DFT results

NbInCa2O6 in P2_1/c; DFT-r2SCAN; conduction-band effective mass at 14° from the c axis 0.82 m_e; electron effective mass along b 0.97 m_e; effective mass of conduction electrons along a direction inclined 14° to the reciprocal lattice vector a* 1.6 m_e
Tl5Se2I in I4/mcm; r2SCAN+rVV10; ab-plane effective electron mass 0.33 m_e; electron effective mass along [001] 0.34 m_e
CoMn2O6 in C2/m; r2SCAN+U+rVV10; electron effective mass along b 0.84 m_e; effective electron mass at 2° to the ab-plane normal 1.3 m_e; electron mass 2° off the a-axis 2.2 m_e
C2H10Co2F4N2O6P2 in C2/c; r2SCAN+rVV10; effective mass mn* for electrons 19° away from [101] 23 m_e
AgBi2TaO6 in P21/c; DFT-r2SCAN; electron effective mass along b 0.38 m_e; effective mass mn* for electrons 4° away from [10−1] 0.40 m_e; effective mass of conduction electrons along a direction inclined 23° to the reciprocal lattice vector a* 0.82 m_e
VLuO3 perovskite; r2SCAN+U; electron effective mass along b 2.6 m_e; effective mass of electrons along the crystallographic a axis 5.7 m_e; electron effective mass along [001] 6.6 m_e
CrTlO4 in Pnma; DFT-r2SCAN; electron effective mass along b 1.4 m_e; effective mass of electrons along the crystallographic a axis 13 m_e; electron effective mass along [001] 23 m_e
ScDyTl2S4 in P2/m; DFT-r2SCAN; effective mass of electrons along the ab-plane normal 0.65 m_e; electron effective mass along b 0.77 m_e; effective mass of electrons along the crystallographic a axis 1.0 m_e
stannite-type AZTS; DFT-r2SCAN; ab-plane effective electron mass 0.15 m_e; electron effective mass along [001] 0.22 m_e
olivine iron thiogermanate; DFT-r2SCAN; electron effective mass along b 0.57 m_e; electron effective mass along [001] 0.97 m_e
TaU3Rb2O12 in C2/m; r2SCAN+U; electron effective mass along b 12 m_e
lanthanum tetraphosphate in C2/c; DFT-r2SCAN; effective mass of electrons along the crystallographic a axis 48 m_e
SnUTe4 in Cmc2_1; r2SCAN+rVV10; electron effective mass along [001] 2.3 m_e; effective mass of electrons along the crystallographic a axis 5.0 m_e; electron effective mass along b 29 m_e
C21H14F2O2 in P-1; r2SCAN+rVV10; effective mass mn* for electrons 16° away from [101] 2.8 m_e; electron mass 17° off the a-axis 13 m_e; effective mass of electrons (9° from the normal to the a–c plane) 43 m_e
Na3Pb2NpS6 in C2/m; DFT-r2SCAN; electron mass 8° off the a-axis 2.3 m_e; effective electron mass at 8° to the ab-plane normal 10 m_e; electron effective mass along b 16 m_e
Be2SrK2F8 in R-3m; DFT-r2SCAN; ab-plane effective electron mass 0.53 m_e; electron effective mass along [001] 0.68 m_e
BiCs5O4F2 in Amm2; r2SCAN+rVV10; electron effective mass along [001] 0.91 m_e; electron effective mass along b 0.98 m_e; effective mass of electrons along the crystallographic a axis 1.2 m_e
Gd5Mo2O12 in P1; r2SCAN+U; effective mass mn* for electrons 16° away from [110] 4.8 m_e; effective mass mn* for electrons 12° away from [1−10] 5.3 m_e; effective electron mass at 12° to the ab-plane normal 12 m_e
Rb3HoSb2Te6 in C2/m; r2SCAN+rVV10; effective mass of electrons along the crystallographic a axis 0.30 m_e; electron effective mass along b 0.32 m_e; effective mass of electrons along the ab-plane normal 5.4 m_e
HfBaCl6 in C2/c; r2SCAN+rVV10; conduction-band effective mass at 2° from the c axis 1.8 m_e; electron effective mass along b 3.3 m_e; effective mass of conduction electrons along a direction inclined 2° to the reciprocal lattice vector a* 48 m_e
C16H16NOP in P2_1; r2SCAN+rVV10; electron effective mass along b 12 m_e; electron mass 2° off the a-axis 12 m_e
Np2RbF7 in Cmmm; DFT-r2SCAN; electron effective mass along [001] 0.60 m_e; effective mass of electrons along the crystallographic a axis 0.66 m_e; electron effective mass along b 0.69 m_e
CuBaBr4 in I-4m2; r2SCAN+rVV10; ab-plane effective electron mass 4.7 m_e
Ac2AgPuO8 in P-1; DFT-r2SCAN; effective electron mass at 19° to the ab-plane normal 1.0 m_e; effective mass mn* for electrons 20° away from [1−10] 1.8 m_e; effective mass mn* for electrons 17° away from [110] 3.2 m_e
AgCsTeS3 in P2_1/c; r2SCAN+rVV10; electron effective mass along b 0.58 m_e; conduction-band effective mass at 10° from the c axis 3.2 m_e; effective mass of conduction electrons along a direction inclined 10° to the reciprocal lattice vector a* 13 m_e
Pm2PrRb3O6 in C2/m; DFT-r2SCAN; conduction-band effective mass at 13° from the c axis 0.63 m_e; effective electron mass m*e (⊥ to that direction) 0.62 m_e
CuPbF6 in P-1; DFT-r2SCAN; effective electron mass at 5° to the ab-plane normal 1.4 m_e; electron effective mass at 10° from the b axis 1.8 m_e; electron mass 18° off the a-axis 2.1 m_e
K2UHfN4 in P2/m; DFT-r2SCAN; electron effective mass along b 1.4 m_e; effective mass mn* for electrons 19° away from [10−1] 4.1 m_e; effective mass mn* for electrons 10° away from [101] 11 m_e
RbSCl3 in P-1; r2SCAN+rVV10; effective mass mn* for electrons 16° away from [110] 1.2 m_e; effective mass mn* for electrons 9° away from [1−11] 17 m_e; effective mass mn* for electrons 15° away from [011] 19 m_e
Rb2CdCrCl6 in I4/mmm; r2SCAN+U+rVV10; ab-plane effective electron mass 0.81 m_e; electron effective mass along [001] 0.42 m_e
SbN2F5 in Immm; r2SCAN+rVV10; effective mass of electrons along the crystallographic a axis 0.81 m_e; electron effective mass along [001] 1.7 m_e; electron effective mass along b 2.3 m_e
lithium indium double tungstate in C2/c; DFT-r2SCAN; effective mass mn* for electrons 2° away from [101] 1.7 m_e; electron effective mass along b 1.8 m_e; conduction-band effective mass at 28° from the c axis 11 m_e